Computed values

| Crystal | Space group | Theory | Result |
|---|---|---|---|
| Ti2Ni intermetallic | I4/mcm, no. 140 | DFT-PBE | unit cell volume 179.4 Å³; number of atoms in the cell 12; volume per atom 14.95 Å³ |
| VMnCoPt intermetallic | Pmmm, no. 47 | DFT (LDA) | volume of the unit cell 46.94 Å³; number of formula units Z 1; volume per atom 11.73 Å³ |
| Ba2PdTe (barium palladium telluride) | R-3m, no. 166 | DFT (LDA) | cell volume (hexagonal axes) 430.2 Å³; number of atoms in the cell 12 |
| cobaltous iodide | C2, no. 5 | r2SCAN+U | conventional cell volume 2450 Å³; number of formula units Z 12 |
| CsPbGaCl6 (cesium lead gallium chloride) | P312, no. 149 | r2SCAN+SOC | unit cell volume 318.0 Å³; number of atoms in the cell 9 |
| Ba6NiCu intermetallic | P-31c, no. 163 | DFT-r2SCAN | volume of the conventional unit cell 804.2 Å³; number of atoms in the cell 16 |
| C2HfSi | P63mc, no. 186 | PET-OMat-S+D3(BJ) (machine-learned potential) | unit cell volume (Z = 2) 104.5 Å³ |
| Cd3Mg2SSe4 | R3m, no. 160 | DFT-r2SCAN | conventional cell volume (hexagonal axes) 813.2 Å³; number of formula units Z 3 |
| Nd2Rh2CuGe3 (neodymium rhodium copper germanide) | Amm2, no. 38 | DFT-r2SCAN | unit cell volume 304.2 Å³; number of atoms in the cell 16 |
| HfRh6Au2 intermetallic | Immm, no. 71 | DFT-r2SCAN | volume of the conventional unit cell (18 atoms) 272.5 Å³ |
| CsBaZnBr5 (cesium barium zinc bromide) | C2/c, no. 15 | r2SCAN+rVV10 | unit cell volume 1295 Å³; number of formula units Z 4 |
| AuCsI4O12 | P-1, no. 2 | DFT-r2SCAN | volume of the unit cell (Z = 1) 317.5 Å³ |
| NbVN2 (niobium vanadium nitride) | Pmm2, no. 25 | DFT-PBE | unit cell volume 39.32 Å³; number of formula units Z 1 |
| VGe2Sb | P3m1 | r2SCAN+D3(BJ) | cell volume V (Z = 3) 270.6 Å³ |
| Li3NpS4 (lithium neptunium sulfide) | Fmmm, no. 69 | SevenNet-l3i5 (machine-learned potential) | conventional cell volume (64 atoms) 1175 Å³ |
| BiSc3Te2 (bismuth scandium telluride) | I4/mmm, no. 139 | r2SCAN+rVV10 | cell volume (Z = 2) 308.3 Å³ |
| CaB3C4N | Pmm2 | DFT-HSE06 | cell volume (9 atoms) 104.1 Å³ |
| potassium lutetium tetrafluoride | I41/amd, no. 141 | DFT-r2SCAN | volume of the unit cell (24 atoms) 348.7 Å³; volume per atom 14.53 Å³ |
| Nb2WTiC4 (niobium tungsten titanium carbide) | Cm, no. 8 | DFT-r2SCAN | volume of the unit cell 177.5 Å³; number of atoms in the cell 16 |
| LaTi2GaC | P4/mmm | DFT-r2SCAN | cell volume (5 atoms) 95.41 Å³; volume per atom 19.08 Å³ |
| ilmenite O3SnTi | - | r2SCAN+rVV10 | volume of the unit cell (hexagonal axes, Z = 6) 455.7 Å³ |
| ZnMnO3 (zinc manganese oxide) | R-3, no. 148 | DFT-r2SCAN | unit-cell volume (hexagonal axes) 291.6 Å³; number of atoms in the cell 30; volume per atom 9.720 Å³ |
| BBi7Pd16 | P1, no. 1 | DFT-r2SCAN | volume of the conventional unit cell (24 atoms) 440.2 Å³ |
| Ir2CoNi | I-4m2 | DFT-HSE06 | unit cell volume (Z = 2) 97.06 Å³ |